Simulation summary

Crystal & Space group & Functional & Relative energy E$_{rel}$ (reference: P$\bar{6}$m2 ordering) [meV atom⁻¹] \\
\hline
orthorhombic Ca$_2$Cu$_2$AsSb & Ama2, orthorhombic & DFT (PBEsol) & -10.16 \\